{"compound": "K2TlTaS4", "space_group": "I-42m", "method": "r2SCAN+rVV10", "volume of the conventional unit cell [Å³]": 449.6, "number of atoms in the cell": 16}
{"compound": "KAgTe", "space_group": "P63/mmc", "method": "r²SCAN", "volume of the conventional unit cell [Å³]": 190.8, "number of atoms in the cell": 6}
{"compound": "tetragonal Ru₃Si₂Zn", "space_group": "P4/mmm, tetragonal", "method": "GGA-PBEsol", "volume of the conventional unit cell (Z = 1) [Å³]": 75.61}
{"compound": "tetragonal Au₂CdCuSc₂", "space_group": "I4/mmm, tetragonal", "method": "GGA-PBEsol", "unit cell volume (24 atoms) [Å³]": 422.2, "volume per atom [Å³]": 17.59}
{"compound": "tetragonal AuH₃K", "space_group": "I4/mmm, tetragonal", "method": "GGA-PBEsol", "cell volume V (Z = 4) [Å³]": 268.7}
{"compound": "tetragonal FLaTe", "space_group": "P4/nmm, tetragonal", "method": "PET-OMAD-S (machine-learned potential)", "cell volume V (Z = 2) [Å³]": 139.0}
{"compound": "hexagonal indium monotelluride", "space_group": "P6̄m2, hexagonal", "method": "r2SCAN+rVV10", "cell volume V (8 atoms) [Å³]": 286.2}
{"compound": "BaSrHf2O6", "space_group": "P4/mmm", "method": "MACE-MPA-0 (machine-learned potential)", "cell volume [Å³]": 145.3, "number of formula units Z": 1}
{"compound": "tetragonal PtZn₈", "space_group": "I4/mmm, tetragonal", "method": "r²SCAN", "volume of the conventional unit cell (18 atoms) [Å³]": 251.7}
{"compound": "tetragonal Ga₄PbSr₂Zn₃", "space_group": "P4̄m2, tetragonal", "method": "PET-MAD-S 1.6 (machine-learned potential)", "cell volume V [Å³]": 219.2, "number of atoms in the cell": 10}
{"compound": "β-antimony tribromide", "method": "r2SCAN+rVV10", "conventional cell volume [Å³]": 531.5, "number of atoms in the cell": 16}
{"compound": "orthorhombic BaHgS₂", "space_group": "Pmc2₁, orthorhombic", "method": "r2SCAN+rVV10", "unit-cell volume [Å³]": 444.5, "number of formula units Z": 4, "volume per atom [Å³]": 27.78}
{"compound": "monoclinic Ga₁₀O₁₄S", "space_group": "C2/m, monoclinic", "method": "r²SCAN", "cell volume V [Å³]": 1094, "number of atoms in the cell": 100}
{"compound": "tetragonal NiSiSr", "space_group": "P4/nmm, tetragonal", "method": "HSE", "cell volume [Å³]": 141.1, "number of formula units Z": 2, "volume per atom [Å³]": 23.52}
{"compound": "orthorhombic Cu₂Rb₂Se₄Ti", "space_group": "C222, orthorhombic", "method": "r2SCAN+rVV10", "unit cell volume (Z = 2) [Å³]": 452.0}
{"compound": "CuGaI2", "space_group": "P-3m1", "method": "HSE06+D3", "cell volume V [Å³]": 250.5, "number of formula units Z": 2}